First-principles data

- Cd₆Si₂N (Fm3̄m): r²SCAN density 7.109 g/cm³, mean distance to the nearest neighbour 2.498 Å, lattice constant a 8.861 Å, mean distance from the Cd site to its first shell of neighbours 2.316 Å
- Ba₄N₂ClF (R3̄m): r2SCAN+rVV10 field gradient Vzz (N) 0.72 ×10²¹ V/m², field gradient's asymmetry (N) 0.00, quadrupole coupling size (N) 0.358 MHz, highest NQR line (N) 0.269 MHz, field gradient Vzz (Cl) 1.42 ×10²¹ V/m², field gradient's asymmetry (Cl) 0.00
- Ni₂Si(P₂O₇)₂(001) surface (C2/c), O termination above O and P: r2SCAN+U surface energy 1.04 J/m2
- In₃Al₃P₅Sb (P3m1), -3% biaxial strain in the (10-10) plane: MACE-MPA-0 (machine-learned potential) energy relative to the unstrained cell 17.54 meV/atom, mean in-plane stress, positive in tension -3.836 GPa
- Rb₃TeF (Pm3̄m): r²SCAN lowest optical phonon at the zone centre (negative if imaginary) 49.59 cm⁻¹
- a-Fe₈₅B₁₅: r²SCAN (remark: a learned potential made the glass; this method failed its lab check) vibrational thermal conductivity at 300 K 0.94 W/(m K)
- Sr3Ga2Al3 (P63/mmc): r²SCAN resistivity times mean free path along worst axis 33.8 ×10⁻¹⁶ Ω m²
- K₅V₁₀O₂₇F (Pm), gap: HSE06, wavelength: 589, thickness: 500: r2SCAN with independent particles and HSE06's gap, at 589 nm refractive index at 589 nm, if that lies below the direct gap 2.10, birefringence at 589 nm, if that lies below the direct gap 0.145